First-principles data

amorphous tantalum titanium aluminum niobium oxide (Ta0.51Ti0.28Al0.16Nb0.05O2.2) / r2SCAN+rVV10 (remark: a learned potential made the glass) / κ_min (Cahill-Pohl, 300 K) 0.90 W m-1 K-1 / glass-limit thermal conductivity from Cahill's formula for T ≫ ΘD 1.0 W m-1 K-1 / vL 4.74 km/s / transverse sound velocity 2.56 km/s
Ca4MnGe (P4/nmm) / DFT (r2SCAN) / volume 32 Å3/atom